Simulation summary

Calculations on BaPt$_{4}$Ge$_{4}$ [I4/m, no. 87] with r2SCAN yield a ħω_p of 2.60 eV, a Fermi-surface rms average of v$_{F}$ of 4.21 ×10⁵ m/s, a ρλ of 33.4 ×10⁻¹⁶ Ω m², a min. plasma freq. of 2.49 eV, a highest plasma frequency ω$_{p}$ in any direction of 2.81 eV and a ρλ product along the best axis of 28.2 ×10⁻¹⁶ Ω m².

Calculations on Ba$_{2}$GdO$_{4}$ [I4/mmm, no. 139] with r2SCAN yield a ħω_p of 2.20 eV, a Fermi-surface rms average of v$_{F}$ of 2.12 ×10⁵ m/s, a ρλ of 32.9 ×10⁻¹⁶ Ω m², a min. plasma freq. of 1.15 eV, a highest plasma frequency ω$_{p}$ in any direction of 2.57 eV and a ρλ product along the best axis of 30.1 ×10⁻¹⁶ Ω m².